Calculated properties

| Crystal | Space group | Case | Theory | Remark | Conduction-band effective mass [m_0] |
|---|---|---|---|---|---|
| Fr₂H₆Pd | Fm3̄m, No. 225 | - | DFT (r2SCAN) | - | 1.05 |
| Ag₂CdS₃SiTe | Cm, No. 8 | +2.4% biaxial strain in the (001) plane, other dimensions held | DFT (PBEsol) | - | 0.12 |
| Ba3Bi4O9 | R32 | - | DFT (r2SCAN) | - | 1.84 |
| CdNa₂O₄Ti | I4̄, No. 82 | - | DFT (r2SCAN) | - | 0.66 |
| Nd2ScRhO6 | P21/c | - | DFT (r2SCAN) | - | 1.20 |
| Ba₂InTe₅Y | Cmc2₁, No. 36 | - | r2SCAN+rVV10 | - | 0.27 |
| C11H9N3O | P-1 | - | r2SCAN+rVV10 | - | 16.00 |
| Ge₂Si₃Sn | Imm2, No. 44 | - | revTPSS | doubtful: the gap is so narrow that the bands may be inverted | 0.26 |
| Dion–Jacobson LaNb₂O₇Rb | Imma, No. 74 | - | DFT (r2SCAN) | - | 0.63 |
| F₄NiSr | P2₁/c, No. 14 | - | r2SCAN+U | - | 23.00 |
| Hg₂PbSTe₃Zn | Pmm2, No. 25 | - | DFT (PBEsol) | - | 0.17 |
| C₆H₄ClNO | P2₁, No. 4 | +2% biaxial strain in the (100) plane | r2SCAN+D4 | doubtful | 4.46 |
| HgI₄InSnTl | Cm, No. 8 | - | OFR2 | - | 0.30 |
| AlAs₃In₅P₃ | P3m1, No. 156 | - | hybrid DFT (HSE06) | - | 0.07 |
| Bi4MgO8 | P1 | - | DFT (r2SCAN) | - | 0.79 |
| CaO₄Yb₂ | Pnma, No. 62 | - | DFT (r2SCAN) | - | 27.00 |
| Na3MnCr3S8 | R-3m | - | DFT (r2SCAN) | - | 0.61 |
| O₉Ti₄Tl₂ | C2/m, No. 12 | - | DFT (r2SCAN) | - | 2.90 |
| Ge4S2SeTe | C2/m | - | DFT (r2SCAN) | doubtful: the gap is so narrow that the bands may be inverted | 0.10 |
| BaF₁₂Fe₃Tl₂ | C2/m, No. 12 | - | r2SCAN+U | - | 44.00 |
| F₂IKPb | Cmcm, No. 63 | - | DFT (r2SCAN) | - | 0.81 |
| ordered Rb₀.₅K₀.₅Cl | R3̄m, No. 166 | - | r2SCAN+rVV10 | - | 0.44 |
| KO₇Si₂U | P4/mbm, No. 127 | - | r2SCAN+U | - | 4.00 |
| BeCd3S4 | I-42m | - | hybrid DFT (HSE06) | - | 0.21 |